Simulation summary

r2SCAN gives AlB4P5 (R3m) a volume of the conventional unit cell (hexagonal axes, 30 atoms) of 397.5 Å³.
HISS predicts that Hg7Cu (Cmmm) has a volume of the conventional unit cell (Z = 2) of 358.8 Å³.
r²SCAN+D3 gives chalcopyrite copper indium diselenide a cell volume (Z = 4) of 386.6 Å³.
r2SCAN predicts that BaBr2Cl4 (P2/m) has a cell volume V (Z = 1) of 233.0 Å³.
PBE+U predicts that Na3FeO3 (P21/c) has a volume of the conventional unit cell of 395.4 Å³ and a number of atoms in the cell of 28.
PBEsol predicts that Ti3Pd2Zn (P4mm) has a cell volume (6 atoms) of 90.66 Å³.
HSE12s predicts that In3CuAl3Ge2 (P-62m) has a unit-cell volume (Z = 1) of 175.8 Å³.
PBE predicts that ordered Cd0.5Zn0.5O (P3m1) has a unit cell volume (4 atoms) of 58.51 Å³.
r²SCAN+U predicts that Tl2AgCo3F12 (R-3m) has a volume of the unit cell (hexagonal axes) of 797.6 Å³ and a number of atoms in the cell of 54.
PBE+D3(BJ) predicts that InGaSe2 (R3m) has a unit-cell volume (hexagonal axes, 12 atoms) of 320.7 Å³.
r2SCAN gives cubic perovskite cesium manganese trichloride a volume of the conventional unit cell of 132.4 Å³ and a number of atoms in the cell of 5.
PET-OMAD-S (machine-learned potential) gives MgGa2SiAs4 (Ama2) a volume of the unit cell of 742.5 Å³, a number of formula units Z of 4 and a volume per atom of 23.20 Å³.
PBEsol predicts that Zr2IrPdNi4Si8 (Pm) has a unit-cell volume (Z = 1) of 223.8 Å³.
LDA predicts that ordered BiSbSe1.5Te1.5 (P2/m) has a volume of the conventional unit cell of 294.0 Å³ and a number of atoms in the cell of 10.
r²SCAN+U predicts that Cs2MnFeO4 (I-4) has a volume of the conventional unit cell of 289.1 Å³ and a number of formula units Z of 2.
r²SCAN+D3(BJ)-ATM gives magnesium zirconate (R-3) a volume of the unit cell (hexagonal axes, Z = 6) of 345.5 Å³.
HSE06 gives MgInGa4S8 (F-43m) a conventional cell volume of 1119 Å³ and a number of formula units Z of 4.
SevenNet-0 (machine-learned potential) gives Mg5CdO6 (P-6m2) a cell volume of 148.4 Å³, a number of formula units Z of 1 and a volume per atom of 12.36 Å³.
WC gives ordered GaP0.8As0.2 (I-4m2) a conventional cell volume of 419.7 Å³ and a number of atoms in the cell of 20.
r2SCAN predicts that Ru4AlSi3 (I4/mmm) has a conventional cell volume (Z = 2) of 199.4 Å³.
PET-OMat-S (machine-learned potential) predicts that FeMn3Pd3 (Cm) (remark: not the ground state) has a volume of the conventional unit cell (14 atoms) of 198.5 Å³.
r2SCAN predicts that Y5Ge2O12 (C2/m) has a unit-cell volume of 482.6 Å³, a number of formula units Z of 2 and a volume per atom of 12.70 Å³.
r2SCAN gives SrNi2C2 (Pbam) a unit cell volume (20 atoms) of 310.6 Å³.
r2SCAN gives γ-CuTi-type TiAg a volume of the unit cell of 68.56 Å³ and a number of formula units Z of 2.